Computed values

Mg6Pt2Au in P-3m1 | r²SCAN | optical dielectric constant (real part, 633 nm) -16 | imaginary part of the dielectric function at 633 nm 15
monoclinic Na3ScCr2S6 in C2/m | r²SCAN | E(VB) − E(VB−1) in the spin channel of the valence-band maximum 0.00 eV